HfSiO glass (atomic ratio Hf:Si:O = 16.7:16.7:66.7), substitutional titanium impurity at the silicon site, site-averaged by HSE (remark: this method failed its lab check; a learned potential made the glass) → Hubbard correlation energy U_eff of the center with charge -1 0.64 eV
AlHfO glass (atomic ratio Al:Hf:O = 25:12.5:62.5), substitutional arsenic impurity at the aluminum site, site-averaged by HSE (remark: this method failed its lab check; a learned potential made the glass) → Hubbard correlation energy U_eff of the center with charge +1 -1.14 eV, Hubbard correlation energy U_eff of the center with charge 0 2.64 eV
SiNO glass (atomic ratio Si:N:O = 36.4:18.2:45.5), substitutional fluorine impurity at the nitrogen site, site-averaged by HSE (remark: this method failed its lab check in oxides; a learned potential made the glass; HSE06 spreads holes too much in silica; only 1 of 6 sites gave a value) → Hubbard correlation energy U_eff of the center with charge 0 3.16 eV